Rb₂Ce₂PuS₆ [C2/m, #12] by r²SCAN+rVV10 => cohesive energy 4.99 eV/atom, states at Fermi level 1.18 per eV per atom, unenhanced Sommerfeld coefficient 30.7 mJ/(mol K²), density 4.32 g/cm³, formation energy with spin-orbit coupling -2.036 eV/atom
Th₂OsInPb [P2₁/m, #11] by DFT-r2SCAN => energy above hull 7 meV/atom, cohesive energy 5.46 eV/atom, states at Fermi level 0.61 per eV per atom, unenhanced Sommerfeld coefficient 7.15 mJ/(mol K²), density 11.71 g/cm³, formation energy with spin-orbit coupling -0.416 eV/atom
Zr₄InAlN₂ [P6̄m2, #187] by DFT-r2SCAN => energy above hull 31 meV/atom, cohesive energy 6.00 eV/atom, states at Fermi level 0.36 per eV per atom, unenhanced Sommerfeld coefficient 6.88 mJ/(mol K²), density 6.55 g/cm³
LaNiGa₂Ge [Imm2, #44] by DFT-r2SCAN => energy above hull 84 meV/atom, cohesive energy 4.24 eV/atom, states at Fermi level 0.26 per eV per atom, unenhanced Sommerfeld coefficient 3.10 mJ/(mol K²), density 7.38 g/cm³
BaSr₁₅ [P4/mmm, #123] by DFT-r2SCAN => cohesive energy 1.81 eV/atom, states at Fermi level 0.72 per eV per atom, unenhanced Sommerfeld coefficient 27.0 mJ/(mol K²), density 2.60 g/cm³
scandium fluoride (ScF₃) [P6/mmm, #191] by DFT-r2SCAN => vibrational entropy (50 K) 8.8 J/(mol K), vibrational entropy (100 K) 29.2 J/(mol K), vibrational entropy (200 K) 68.4 J/(mol K), vibrational entropy (298 K) 99.6 J/(mol K), vibrational entropy (600 K) 162.4 J/(mol K), vibrational entropy (1000 K) 212.0 J/(mol K) [measured: ScF3 (Pm-3m): standard entropy = 92 J/(mol K) (298 K)]
Nb5Al2C3 [R-3m] by DFT-r2SCAN => energy above hull 1 meV/atom, cohesive energy 6.84 eV/atom, states at Fermi level 0.29 per eV per atom, unenhanced Sommerfeld coefficient 6.9 mJ/(mol K²), density 6.63 g/cm³
Er₃Fe₄Ge₄ [Immm, #71] by DFT-r2SCAN => energy above hull 32 meV/atom, states at Fermi level 0.54 per eV per atom, unenhanced Sommerfeld coefficient 14.0 mJ/(mol K²), density 8.89 g/cm³, net moment without 4f moments 0.00 μB per formula unit
TaFeN₄ [P2₁2₁2, #18], cell parameters taken from FeRuN₄ by PBEsol+DMFT => electronic heat capacity coefficient γ 14.220 mJ/(mol K²)
ScHf₂NiIr₂Al₃ [Amm2, #38] by DFT-r2SCAN => energy above hull 28 meV/atom, cohesive energy 6.06 eV/atom, states at Fermi level 0.49 per eV per atom, unenhanced Sommerfeld coefficient 10.44 mJ/(mol K²), density 10.38 g/cm³, formation energy with spin-orbit coupling -0.898 eV/atom
LaNiRhAsP [P4/nmm, #129] by DFT-r2SCAN => energy above hull 86 meV/atom, cohesive energy 5.13 eV/atom, states at Fermi level 0.31 per eV per atom, unenhanced Sommerfeld coefficient 3.65 mJ/(mol K²), density 8.03 g/cm³
Mn₃SnC [Pm3̄m, #221] by DFT-r2SCAN => energy above hull 0.0 meV/atom, cohesive energy 4.21 eV/atom, states at Fermi level 0.77 per eV per atom, unenhanced Sommerfeld coefficient 9.05 mJ/(mol K²), density 7.16 g/cm³, formation energy with spin-orbit coupling -0.093 eV/atom
ZnInAl [P2₁/m, #11] by DFT-r2SCAN => energy above hull 73 meV/atom, cohesive energy 2.42 eV/atom, states at Fermi level 0.31 per eV per atom, unenhanced Sommerfeld coefficient 2.19 mJ/(mol K²), density 5.74 g/cm³
Sc5IrPd2 [I4/mcm] by DFT-r2SCAN => energy above hull 63 meV/atom, cohesive energy 5.18 eV/atom, states at Fermi level 0.87 per eV per atom, unenhanced Sommerfeld coefficient 16.48 mJ/(mol K²), density 6.60 g/cm³, formation energy with spin-orbit coupling -0.745 eV/atom
HfIr₃Ga₂ [P4/mmm, #123] by DFT-r2SCAN => energy above hull 86 meV/atom, cohesive energy 6.25 eV/atom, states at Fermi level 0.22 per eV per atom, unenhanced Sommerfeld coefficient 3.18 mJ/(mol K²), density 16.6 g/cm³, formation energy with spin-orbit coupling -0.661 eV/atom
CdAlSbTe [R3m, #160] by DFT-r2SCAN => entropy at 298.15 K 157.68 J/(mol K)